HSE06 gives interstitial Al in zincblende AlP a triple donor level (3+/2+) above Ev of 0.88 eV, a triple donor level (3+/2+) below Ec of 1.41 eV, a double donor level (2+/+) above Ev of 1.80 eV, a double donor level (2+/+) below Ec of 0.49 eV, a donor level (+/0) above Ev of 2.24 eV and a donor level (+/0) below Ec of 0.05 eV.

r2SCAN with HSE06 band edges gives Ag vacancy in La3AgSiSe7 in P63 an acceptor level (0/-) above Ev of 0.57 eV and an acceptor level (0/-) below Ec of 1.79 eV.

HSE06 gives S-site F in GeSiS4 in #82 a donor level (+/0) above Ev of 1.85 eV, a donor level (+/0) below Ec of 1.73 eV, an acceptor level (0/-) above Ev of 2.09 eV and an acceptor level (0/-) below Ec of 1.49 eV.

HSE06 gives Se-site Sb in GeIrSe in #4 (position 2a, x/a = 0.15, y/b = 0.75, z/c = 0.62) an acceptor level (0/-) above Ev of 0.01 eV and an acceptor level (0/-) below Ec of 1.34 eV.

HSE06 gives a Sn vacancy in BiSnSbO6 in #149 a transition level (-/4-) above Ev of 1.05 eV and a transition level (-/4-) below Ec of 2.39 eV.

r2SCAN with HSE06 band edges gives Si-site P in Cu2MgSiS4 in #121 a donor level (+/0) above Ev of 1.76 eV, a donor level (+/0) below Ec of 1.22 eV, an acceptor level (0/-) above Ev of 1.88 eV, an acceptor level (0/-) below Ec of 1.10 eV, a transition level (-/3-) above Ev of 2.63 eV and a transition level (-/3-) below Ec of 0.34 eV.

HSE06 predicts that electrons trapped by the film itself in amorphous GaO (atomic ratio Ga:O = 40:60) (avg. over sites) (remark: this method failed its lab check; a learned potential made the glass; only 1 of 6 sites gave a value) has an acceptor level (0/-) above Ev of 5.05 eV, an acceptor level (0/-) below Ec of -1.37 eV, a double acceptor level (-/2-) above Ev of 3.06 eV and a double acceptor level (-/2-) below Ec of 0.62 eV.

r2SCAN with HSE06 band edges predicts that O-site N in Mg2ZnO3 in #164 (Wyckoff position 2d (1/3, 2/3, 0.83)) has an acceptor level (0/-) above Ev of 1.98 eV and an acceptor level (0/-) below Ec of 2.99 eV.

r2SCAN with HSE06 band edges gives S-site Cl in CoSbS3 in #62 (on the 4c site with fractional coordinates (0.18, 0.25, 0.49)) a donor level (+/0) above Ev of 1.04 eV and a donor level (+/0) below Ec of 0.01 eV.

HSE06 predicts that Zn-site Cr in ZnCN2 in #122 has a donor level (+/0) above Ev of 1.83 eV, a donor level (+/0) below Ec of 3.09 eV, an acceptor level (0/-) above Ev of 3.99 eV, an acceptor level (0/-) below Ec of 0.93 eV, a double acceptor level (-/2-) above Ev of 4.71 eV and a double acceptor level (-/2-) below Ec of 0.21 eV.

HSE06 gives a Se vacancy in ZnRh2Se4 in #227 a double acceptor level (-/2-) above Ev of 1.32 eV and a double acceptor level (-/2-) below Ec of 0.01 eV.

HSE06 gives O vacancy in Bi(HSeO3)(SeO3) in Cc (site 4a at 0.22 0.33 0.62) a double donor level (2+/+) above Ev of 1.57 eV, a double donor level (2+/+) below Ec of 3.31 eV, a donor level (+/0) above Ev of 2.03 eV and a donor level (+/0) below Ec of 2.85 eV.

PBE0 gives a C–Cu defect pair (C_Si–Cu_i) in alpha-quartz SiO2 (remark: the host may rearrange around C_Si–Cu_i(-1); C_Si–Cu_i can rearrange into a lower defect) an acceptor level (0/-) above Ev of 5.59 eV.

HSE06 gives Ge on Y's site in Y3CuGeS7 in P63 an acceptor level (0/-) above Ev of 0.53 eV and an acceptor level (0/-) below Ec of 2.33 eV.

r2SCAN with HSE06 band edges predicts that S on the O site in Sm2Ti2O5S2 in #139 (position 2a, x/a = 0, y/b = 0, z/c = 0) (remark: 4f levels left out) has a donor level (+/0) above Ev of 0.07 eV and a donor level (+/0) below Ec of 1.91 eV.

HSE06 predicts that La-site Cd in amorphous LaO (atomic ratio La:O = 40:60) (avg. over sites) (remark: this method failed its lab check; a learned potential made the glass) has an acceptor level (0/-) above Ev of 0.94 eV and an acceptor level (0/-) below Ec of 3.81 eV.

r2SCAN with HSE06 band edges predicts that an O vacancy in MgAl2O4 spinel (remark: further charges may be stable) has a double donor level (2+/+) above Ev of 3.41 eV, a double donor level (2+/+) below Ec of 3.76 eV, a donor level (+/0) above Ev of 4.17 eV and a donor level (+/0) below Ec of 3.00 eV.

HSE06 predicts that interstitial C in amorphous ZnSnO3 (mean over sites) (remark: this method failed its lab check; a learned potential made the glass; only 3 of 6 sites gave a value) has a transition level (4+/3+) above Ev of 2.64 eV and a transition level (4+/3+) below Ec of -0.11 eV.

r2SCAN with HSE06 band edges gives Hf-site Al in Ba4Hf3O10 in #139 (crystallographic site 4e, x/a = 0, y/b = 0, z/c = 0.14) an acceptor level (0/-) above Ev of 1.16 eV and an acceptor level (0/-) below Ec of 4.03 eV.

HSE06 predicts that Ga-site Li in ZnInGaO4 in #160 has a double acceptor level (-/2-) above Ev of 1.59 eV and a double acceptor level (-/2-) below Ec of 1.44 eV.

r2SCAN+rVV10 with HSE06 band edges predicts that S-site N in Ba3Sb2S7 in #15 (Wyckoff position 8f (0.05, 0.25, 0.18)) has a donor level (+/0) above Ev of 0.87 eV, a donor level (+/0) below Ec of 1.91 eV, an acceptor level (0/-) above Ev of 1.86 eV and an acceptor level (0/-) below Ec of 0.92 eV.

HSE06 predicts that an O vacancy in Dy2OS2 in #62 (remark: further charges may be stable; 4f levels left out) has a double donor level (2+/+) above Ev of 2.02 eV, a double donor level (2+/+) below Ec of 1.11 eV, a donor level (+/0) above Ev of 2.70 eV and a donor level (+/0) below Ec of 0.43 eV.

DD-RSH-CAM predicts that interstitial H in ZnPdF6 in R-3 has a transition level (+/-) above Ev of 4.32 eV and a transition level (+/-) below Ec of 2.40 eV.

DD-RSH-CAM gives Na on the Lu site in NaLuS2 in #166 (remark: further charges may be stable) a transition level (0/2-) above Ev of 1.07 eV and a transition level (0/2-) below Ec of 2.94 eV.